r²SCAN+U predicts that cubic ScCrF<sub>6</sub> (Fm-3m, #225) has a calculated E<sub>gap</sub> of 3.76 eV.

r²SCAN gives Cs3Ge9(NH3)2 (P21/c) a calculated E<sub>gap</sub> of 1.64 eV.

HSE06 predicts that trigonal Al<sub>2</sub>AsSb (P3m1, #156) has a calculated E<sub>gap</sub> of 0.97 eV.

HSE06 gives Li2CeHgSe4 (P2/m) a calculated E<sub>gap</sub> of 0.95 eV.

HSE06 predicts that hexagonal ZnMoN<sub>2</sub> (P6<sub>3</sub>mc, #186) has a calculated E<sub>gap</sub> of 0.55 eV.

HSE06 predicts that rhombohedral Ag<sub>6</sub>RhF<sub>12</sub> (R-3, #148) has a calculated E<sub>gap</sub> of 0.17 eV.

HSE06 gives tetragonal TaZnGaMg (I-4m2, #119) (at the lattice parameters of TaZnGaAl) a calculated E<sub>gap</sub> of 0.00 eV.

LDA predicts that Mg4ZnS5 (R3m) has a calculated E<sub>gap</sub> of 2.68 eV.

HSE06 predicts that trigonal Cs<sub>3</sub>As<sub>2</sub>Cl<sub>9</sub> (P-3m1, #164) has a calculated E<sub>gap</sub> of 3.20 eV.

HSE06 predicts that monoclinic Ag<sub>2</sub>PtO<sub>3</sub> (C2/m, #12) has a calculated E<sub>gap</sub> of 1.14 eV.

r²SCAN predicts that monoclinic La<sub>2</sub>Ga<sub>3</sub>Si<sub>2</sub> (C2/m, #12) has a calculated E<sub>gap</sub> of 0.00 eV.

r²SCAN predicts that monoclinic Pb<sub>5</sub>SnS<sub>2</sub>Te<sub>4</sub> (Pm, #6) (-3.6% (100) biaxial strain, out-of-plane dimension fixed) has a calculated E<sub>gap</sub> of 0.39 eV.

r²SCAN gives trigonal Dy<sub>2</sub>Mn<sub>3</sub>Co<sub>7</sub> (P-3m1, #164) (remark: 4f levels left out) a calculated E<sub>gap</sub> of 0.00 eV.

AM05 gives Pb2HfTiSe6 (P-1) a calculated E<sub>gap</sub> of 0.00 eV.

HSE06 gives C24H26Cl14N4Si (C2/m) a calculated E<sub>gap</sub> of 3.88 eV.

LDA gives NaMoTl2F6 (Fm-3m) a calculated E<sub>gap</sub> of 0.41 eV.

an optimally tuned hybrid with spin-orbit coupling predicts that orthorhombic CdBeSe<sub>2</sub> (Pna2<sub>1</sub>, #33) has a calculated E<sub>gap</sub> of 3.30 eV.

HSE06 gives tetragonal MgHg<sub>2</sub>Cd<sub>2</sub>Te<sub>5</sub> (I-4m2, #119) a calculated E<sub>gap</sub> of 1.05 eV.

PBEsol predicts that BaIrGa2 (P63/mmc) has a calculated E<sub>gap</sub> of 0.00 eV.

HSE06 predicts that Be2SnSiP4 (I-4) has a calculated E<sub>gap</sub> of 1.63 eV.

r²SCAN predicts that orthorhombic Cu<sub>4</sub>AgIn (Cmmm, #65) has a calculated E<sub>gap</sub> of 0.00 eV.

sX-LDA predicts that cubic AgCr<sub>4</sub>MnSe<sub>8</sub> (F-43m, #216) has a calculated E<sub>gap</sub> of 0.00 eV.

HSE06 gives orthorhombic Ni<sub>2</sub>PdSn (Ama2, #40) (at 4 GPa) a calculated E<sub>gap</sub> of 0.00 eV.

WC gives orthorhombic KAgO<sub>2</sub> (Pmmm, #47) (under biaxial strain of -3% in the (001) plane) a calculated E<sub>gap</sub> of 0.81 eV.

HSE06 gives CuZnTe2 (I-42d) a calculated E<sub>gap</sub> of 0.00 eV.

SCAN predicts that hexagonal Pt<sub>2</sub>TeSe (P-6m2, #187) has a calculated E<sub>gap</sub> of 0.00 eV.

HSE06 predicts that monoclinic Ba<sub>3</sub>SrCa<sub>2</sub>S<sub>6</sub> (Cm, #8) has a calculated E<sub>gap</sub> of 3.12 eV.

HSE06 predicts that FeB-type ZrGe has a calculated E<sub>gap</sub> of 0.00 eV. As measured, ZrGe (Pnma) has a band gap of 0 eV (metallic, no gap).

r²SCAN+rVV10 predicts that monoclinic C<sub>8</sub>H<sub>7</sub>BrO<sub>3</sub> (P2<sub>1</sub>/c, #14) has a calculated E<sub>gap</sub> of 3.01 eV.

HSE06 gives monoclinic C<sub>6</sub>H<sub>6</sub>Br<sub>2</sub>Cl<sub>2</sub>CuN<sub>4</sub> (C2/c, #15) a calculated E<sub>gap</sub> of 2.67 eV.

HSE06 predicts that monoclinic NiCr<sub>2</sub>S<sub>4</sub> (C2/m, #12) has a calculated E<sub>gap</sub> of 1.59 eV.

HSE06 predicts that monoclinic Y<sub>4</sub>IrTeSe<sub>2</sub> (P2/m, #10) has a calculated E<sub>gap</sub> of 0.00 eV.